Simulation summary

## CaPd₁₂B₄ [Im-3]
r2SCAN results
field gradient's asymmetry (B): 0.00
quadrupole coupling size (B): 0.087 MHz
highest NQR line (B): 0.043 MHz

## K3H2F [Immm], at 1.5 GPa
r2SCAN+D3(BJ) results
lowest optical phonon at the zone centre (negative if imaginary): 106.2 cm⁻¹
mean electronic relative permittivity: 2.400
long-wavelength refractive index (mean over directions): 1.549

## Sc₃Hf₂NbN₆ [C2/m]
r2SCAN results
wavelength (dip in reflectance): 390 nm
reflectance (dip in reflectance): 11 %

## brannerite-type magnesium metavanadate
r2SCAN results
theoretical gap slope with log volume: 1.83 eV
theoretical least direct gap slope with log volume: 2.14 eV
hydrostatic bulk modulus: 33.1 GPa

## Pb₂Ge₅SeTe₆ [R3m]
MACE-MPA-0 (machine-learned potential) results
formation energy: -0.2 eV per atom

## Bi2W2O9 [Pbcn], C on O's site, site 8d at 0.25 0.01 0.41, in the growth that favours it most
r2SCAN with HSE06 band edges results
remark: further charges may be stable
formation energy with Fermi level at valence band top (charge +4): -5.97 eV
formation energy with Fermi level at valence band top (charge -1): 7.34 eV
formation energy with Fermi level at valence band top (charge -2): 9.33 eV

## V₃O₆(AsO₄) [P-4m2]
r2SCAN+rVV10 results
electron mass (in the ab plane): 4.5 m_e
electron mass (along c): 29 m_e

## La₂Ni₇Al₁₂ [P-6]
r2SCAN results
mean Bader charge (La): 1.39 e
mean Bader charge (Ni): -2.63 e
mean Bader charge (Al): 1.30 e